DFT results

* CoAgB in #129: MS-PBEl density of states within about 0.2 eV of the Fermi energy 0.361 states/eV per atom
* WTlOBr4 in C2/m, -0.8% biaxial strain in the (100) plane: optB88-vdW density of states within about 0.2 eV of the Fermi energy 0.878 states/eV per atom
* Zr2HfO in #5: optB88-vdW density of states within about 0.2 eV of the Fermi energy 0.681 states/eV per atom
* RuTa8 in #139: OFR2 density of states within about 0.2 eV of the Fermi energy 0.986 states/eV per atom
* Al5Co2Ta in #139: BLYP density of states within about 0.2 eV of the Fermi energy 0.199 states/eV per atom
* YAu2 in I4/mmm: BEEF-vdW density of states within about 0.2 eV of the Fermi energy 0.391 states/eV per atom, average vF 6.348 10⁵ m/s
* ScCr2Ge2 in I4/mmm: PBEsol+U density of states within about 0.2 eV of the Fermi energy 0.511 states/eV per atom, maximum spin magnetic moment on a single atom 2.030 Bohr magnetons
* Al4Au2Sc3 in #12: PBEsol+D3(BJ)-ATM density of states within about 0.2 eV of the Fermi energy 0.665 states/eV per atom
* Au3Zn2Al in Cmmm, at 7.5 GPa: PBEsol density of states within about 0.2 eV of the Fermi energy 0.204 states/eV per atom
* In2MgAs2, thin film exposing the (10-10) face, ≈10-Å-thick layer with the outermost In substituted by Ga, indices in the ordered crystal's lattice basis: HSE06 (remark: doubtful) density of states within about 0.2 eV of the Fermi energy 0.462 states/eV per atom
* AlY2Si in #38: LDA (VWN) density of states within about 0.2 eV of the Fermi energy 0.708 states/eV per atom, average vF 3.008 10⁵ m/s
* Ti5Si in #65, (1 0 0) face, slab thickness = 7.8 Å: HISS density of states within about 0.2 eV of the Fermi energy 0.563 states/eV per atom
* FeB2 in P63/mmc: PBEsol density of states within about 0.2 eV of the Fermi energy 0.460 states/eV per atom
* beta′-RuTa, +1% (100) biaxial strain: HSEsol density of states within about 0.2 eV of the Fermi energy 0.647 states/eV per atom, average vF 7.170 10⁵ m/s
* CuAg4, thin film exposing the (001) face, thickness ≈ 11 Å, indexed as {103} in the underlying tetragonal cell, Pd substituted for the outermost Ag: HSE06 density of states within about 0.2 eV of the Fermi energy 0.206 states/eV per atom
* Al3CuNiPdZr3 in #174, +1.5% (11-20) biaxial strain: TM density of states within about 0.2 eV of the Fermi energy 0.630 states/eV per atom
* SnAuAg2 in #123, same cell size and shape as Cu2AuSn: WC density of states within about 0.2 eV of the Fermi energy 0.268 states/eV per atom, average vF 11.56 10⁵ m/s
* Ni3Ti2 in #63, ε_[100] = +2%, uniaxial: SG4 density of states within about 0.2 eV of the Fermi energy 0.774 states/eV per atom, total energy per atom referenced to zero strain 3.008 meV/atom, uniaxial stress (tension positive) 4.091 GPa
* TiZr2N in #194: BEEF-vdW density of states within about 0.2 eV of the Fermi energy 0.956 states/eV per atom
* YPd2Ga in Fm-3m: LDA density of states within about 0.2 eV of the Fermi energy 0.492 states/eV per atom, average vF 6.675 10⁵ m/s
* Cu5Pd7, thin film exposing the (100) face, film thickness ca. 7 Å, Miller–Bravais indices {10-10} in the hexagonal parent, Li substitution at the outermost Cu positions: HSE06 density of states within about 0.2 eV of the Fermi energy 0.342 states/eV per atom
* ZnHf2N in #194: rev-vdW-DF2 density of states within about 0.2 eV of the Fermi energy 0.383 states/eV per atom
* rock salt titanium nitride in #225, -2% (111) biaxial strain: r2SCAN density of states within about 0.2 eV of the Fermi energy 0.393 states/eV per atom, average vF 7.419 10⁵ m/s, total energy per atom referenced to zero strain 14.41 meV/atom, average of the two in-plane principal stresses (tension taken as positive) -12.78 GPa
* CoGaAl in P42/mmc: r2SCAN density of states within about 0.2 eV of the Fermi energy 0.463 states/eV per atom